First-principles data

Task: estimate the vdW-DF-cx result for 1T-TiTe2 (P-3m1, #164).
Answer: unit cell dimension a 3.717 Å and lattice parameter c 6.452 Å
Experimentally, it has a = 3.76, c = 6.52 Å (CdI2 type).

Task: estimate the r2SCAN+rVV10 result for hexagonal MoN (10-10) with a tetragonal HfO2 (001) overlayer (remark: this method missed its lab check).
Answer: out-of-plane high-frequency dielectric constant of the film 4.47

Task: estimate the r²SCAN result for Ca2AgSn3 intermetallic (Cm, #8).
Answer: small-sphere absorption in water over the 400–700 nm range 14 μm²/μm³ and small-sphere absorption in water over the 700–1350 nm range 5.2 μm²/μm³

Q: What does r2SCAN+SOC give for electrons in Ag2CuPSe4 (I-4, #82) (remark: The undoped crystal's own electrons and holes change the coefficient by 10 μV/K or more up to 10¹⁸ per cm³ at 900 K, and the second set's often at heavier doping and lower temperature too. Those values hang on the gap, and on giving electrons and holes the same relaxation time. r2SCAN usually makes a gap too narrow. HSE06 gives these bands a gap of 1.22 eV)?
A: The Seebeck coefficient at 600 K and a carrier concentration of 1e+18 cm⁻³ is -305 uV/K, the Seebeck coefficient at 600 K and a carrier concentration of 1e+19 cm⁻³ is -140 uV/K and the Seebeck coefficient at 600 K and a carrier concentration of 1e+20 cm⁻³ is -79 uV/K.

Task: estimate the HSE06+D3(BJ) result for a sheet of ThNAt (P4/nmm, #129) (1-layer).
Answer: surface electron affinity χ 2.46 eV

Q: What does HSE06+D3(BJ) give for Ti2ReSSe5 (Cm, #8) (in the unit cell of Mo2ReSSe5)?
A: The computed VBM–CBM gap is 0.00 eV.

Task: estimate the GGA-PBEsol result for HgHfF6 (R-3).
Answer: arithmetic mean of the Voigt and Reuss shear moduli 7.13 GPa, E_Hill 14.71 GPa, C11 13.89 GPa, C12 -5.74 GPa and C13 5.47 GPa

Task: estimate the r²SCAN result for SrCaTi2O6 (strontium calcium titanium oxide) (Cmcm, #63).
Answer: abs(C_Q) for Ca 3.06 MHz, position of the highest-frequency peak in the calcium NQR spectrum 0.634 MHz, principal EFG component V_zz at the Ti site -0.96 ×10²¹ V/m², EFG asymmetry parameter η at the Ti site 0.43, abs(C_Q) for Ti 5.75 MHz and position of the highest-frequency peak in the titanium NQR spectrum 1.21 MHz

Q: What does r2SCAN+DMFT at 600 K with J = 0.5 eV, paramagnetic give for orthorhombic YNiO3 (j: 0.5, double counting: following, bands: r2scan, kelvin: 600)?
A: The computed paramagnetic-phase band gap from dynamical mean-field theory is 0.0 eV, the maximum persistent local moment μ_loc (one Cartesian component, paramagnetic DMFT) is 0.44 μB and the highest DMFT-calculated instantaneous local moment along the quantization axis is 1.25 μB.

Task: estimate the r²SCAN result for SnTaSe2 (P63/mmc) (remark: metallic, and in good metals electrons carry most of the heat).
Answer: B/G 2.36, longitudinal wave velocity 3.61 km/s, transverse speed of sound 1.88 km/s, Debye velocity 2.10 km/s, Debye temperature T_D 218 K and minimum lattice thermal conductivity 0.50 W m-1 K-1

Task: estimate the r²SCAN result for V4CoNi3Cu4 intermetallic (P-1, #2).
Answer: E_f -0.07 eV per atom

Q: What does r2SCAN+rVV10 give for KCrGeSe3 (P21/m, #11)?
A: The effective density of states for holes at T = 300 K is 2.5e+19 cm⁻³, the energy offset ΔE to the next same-spin valence band is 0.70 eV and the separation of the valence-band edges of the two spin channels is 0.14 eV.

Task: estimate the GGA-PBEsol result for SrZnO2 (strontium zinc oxide) (R-3m, #166) (+2% (10-10) biaxial strain, out-of-plane dimension fixed).
Answer: reciprocal of the direction-averaged inverse hole effective mass 1.389 mₑ, E(ε) − E(0) 7.844 meV atom⁻¹ and mean in-plane stress σ_∥ (positive = tensile) 3.448 GPa

Task: estimate the r²SCAN result for Sc2Ti3Co3Pd12 intermetallic (R-3m, #166) (remark: the magnetic order is undecided).
Answer: maximum local magnetic moment 1.69 μB, μ_0M 0.14 T, spin polarization ratio at the Fermi energy (absolute value) 47 % and energetic preference for ferromagnetism over the lowest-lying alternative ordering 1.9 meV per magnetic atom

Q: What does r2SCAN+U give for PbUF6 (lead uranium fluoride) (Cmme, #67)?
A: The size of the spin moment per uranium atom with spin-orbit interaction included is 1.59 μB.

Task: estimate the DD-r2SCANH result for PbH4 (lead hydride) (C2/c, #15).
Answer: computed smallest direct gap 6.808 eV

Task: estimate the r²SCAN result for MgAgZnAl2 (I4mm).
Answer: principal EFG component V_zz at the Mg site 0.76 ×10²¹ V/m², EFG asymmetry parameter η at the Mg site 0.00, abs(C_Q) for Mg 3.66 MHz, position of the highest-frequency peak in the magnesium NQR spectrum 1.10 MHz, principal EFG component V_zz at the Ag site -10.9 ×10²¹ V/m² and EFG asymmetry parameter η at the Ag site 0.00

Q: What does r2SCAN with HSE06 band edges give for largely disordered BeNb on amorphous HfO2 with 4.5 O/nm² between them (remark: a learned potential made the glass; doubtful)?
A: The p-type barrier height is 4.019 eV.

Task: estimate the r²SCAN result for MgTi2Pt4Zn intermetallic (R-3m, #166).
Answer: CIE 1976 lightness 73, redness (a*) 1, colour coordinate b* 6 and CIELAB chroma C* 6

Task: estimate the r2SCAN+U result for Mg2FeNb2O8 (magnesium iron niobium oxide) (C2/c, #15).
Answer: effective density of states for holes at T = 300 K 7.8e+20 cm⁻³, energy offset ΔE to the next same-spin valence band 0.00 eV and separation of the valence-band edges of the two spin channels 1.19 eV

Task: estimate the GGA-PBEsol result for CaLaGa4 (Imm2).
Answer: E_f -0.59 eV per atom

Q: What does r2SCAN+rVV10 give for RbKZn2BiAs (P3m1, #156)?
A: The arsenic 4p occupation number per atom is 4.6 and the normalized first moment of the occupied As 4p projected density of states about E_F is -2.43 eV.

Task: estimate the r²SCAN result for YAgAl2 intermetallic (Cmcm, #63).
Answer: partial DOS of Y 4d states at E_F per eV and Y atom 0.75, partial DOS of Ag 4d states at E_F per eV and Ag atom 0.089 and partial DOS of Al 3p states at E_F per eV and Al atom 0.27

Q: What does r2SCAN with HSE06 band edges give for interstitial N in BN (F-43m) (in the growth that favours it most)?
A: The formation energy with the Fermi level at midgap is 9.90 eV.